Simulation summary

cubic Ge$_5$O$_6$ (F$\bar{4}$3m) by r²SCAN => cell volume (Z = 4) 947.8 Å³
hexagonal silicon disulfide (SiS$_2$) (P6$_2$22) by PET-OMAD-S+D3(BJ) (machine-learned potential) => cell volume (9 atoms) 226.9 Å³
orthorhombic Hf$_3$WN (Cmcm) by r2SCAN+rVV10 => cell volume (Z = 4) 332.6 Å³
orthorhombic AlB$_2$PAs$_2$ (Imm2) by HSE => cell volume 187.6 Å³, number of atoms in the cell 12, volume per atom 15.64 Å³
HfNi6Ge (P-6m2) by HSE => cell volume (Z = 1) 94.74 Å³
C8H10N2O7S (P-1) by r2SCAN+rVV10 => cell volume (56 atoms) 536.5 Å³, volume per atom 9.580 Å³
orthorhombic LaAu$_{10}$Al$_2$ (Fmmm) by r²SCAN => cell volume 984.4 Å³, number of atoms in the cell 52
monoclinic AlWO$_5$ (P2$_1$/c) by r2SCAN+rVV10 => cell volume (56 atoms) 633.9 Å³
Cu2Ag2In (Cm) by r²SCAN => cell volume (Z = 2) 157.6 Å³
tetragonal CdSc$_4$Zr (P4/mmm) by HSE => cell volume (6 atoms) 143.0 Å³
orthorhombic La$_4$Pt$_2$Cu$_5$Ag (Fmm2) by HSE => cell volume 1061 Å³, number of atoms in the cell 48, volume per atom 22.10 Å³
triclinic potassium tetraborate (K$_2$B$_4$O$_7$) (P$\bar{1}$) by RPBE => cell volume (52 atoms) 682.8 Å³, volume per atom 13.13 Å³
hexagonal TlIn$_2$ (P6/mmm) by GGA-PBEsol => cell volume (Z = 1) 81.19 Å³
L12 Pt$_3$Sn (Pm$\bar{3}$m) by PW91 => cell volume (Z = 1) 67.07 Å³
tetragonal Ag$_3$PSe$_4$ (I$\bar{4}$2m) by r2SCAN+rVV10 => cell volume 394.9 Å³, number of atoms in the cell 16
tetragonal FeAu$_3$ (P4/mmm) by r²SCAN => cell volume 66.32 Å³, number of atoms in the cell 4
monoclinic Mn$_3$HgS$_3$Se (Pm) by PET-OMat-S+D3(BJ) (machine-learned potential) => cell volume 185.5 Å³, number of formula units Z 1, volume per atom 23.18 Å³
Pb2Hg2ZnTe5 (I-4m2) by AM05 => cell volume (20 atoms) 770.5 Å³
cubic Fr$_2$RbCmF$_6$ (Fm$\bar{3}$m) by r²SCAN => cell volume 964.0 Å³, number of atoms in the cell 40
tetragonal Sr$_2$NiH$_6$ (I4/mmm) by r²SCAN => cell volume 194.2 Å³, number of atoms in the cell 18
trigonal Ti$_3$Mo$_3$C$_4$Si$_2$ (P3m1) by GGA-PBEsol => cell volume (12 atoms) 140.2 Å³
ScGa3O6 (Ia-3) by r²SCAN => cell volume (Z = 8) 834.4 Å³
trigonal magnesium silicon nitride (MgSiN$_2$) (P3m1) by PBE+D3(BJ) => cell volume (Z = 1) 43.35 Å³, volume per atom 10.84 Å³
Cu2HgGeSeS3 (Cm) by r2SCAN+rVV10 => cell volume 326.2 Å³, number of atoms in the cell 16
tetragonal NaInTe$_2$ (I4/mcm) by MACE-MPA-0 (machine-learned potential) => cell volume 518.6 Å³, number of atoms in the cell 16
trigonal SbS (P$\bar{3}$m1) by rVV10 => cell volume 317.4 Å³, number of atoms in the cell 12
Ir2In2Al (C2/m) by HSE12s+SOC => cell volume 175.2 Å³, number of atoms in the cell 10
orthorhombic La$_3$Co$_3$Cu (Cmcm) by r²SCAN => cell volume 584.9 Å³, number of formula units Z 4
LaLuO3 (P-6m2) by GGA-PBEsol => cell volume (Z = 1) 98.31 Å³, volume per atom 19.66 Å³
ScPb2TaO6 (I4/m) by MACE-MPA-0 (machine-learned potential) => cell volume 275.1 Å³, number of atoms in the cell 20
cubic RhNiAs (F$\bar{4}$3m) by PET-OMat-S (machine-learned potential) => cell volume 176.8 Å³, number of atoms in the cell 12
trigonal TaSnS$_3$Se (P3m1) by rVV10 => cell volume 133.9 Å³, number of atoms in the cell 6, volume per atom 22.32 Å³